Simulation summary

* amorphous O₇₁.₄₃Ta₂₈.₅₇, Cuᵢ defect, average over sites: HSE06 (remark: this method missed its lab check; a learned potential made the glass; only 2 of 6 sites gave a value) E_vert(-1→0) referenced to the valence band maximum 2.70 eV, E_c − E_vert(-1→0) 2.13 eV
* amorphous O₆₀La₄₀, Oᵢ defect, average over sites: HSE06 (remark: this method missed its lab check; a learned potential made the glass) E_vert(+1→0) referenced to the valence band maximum 2.51 eV, E_c − E_vert(+1→0) 2.25 eV, E_vert(-1→-2) referenced to the valence band maximum 2.83 eV, E_c − E_vert(-1→-2) 1.90 eV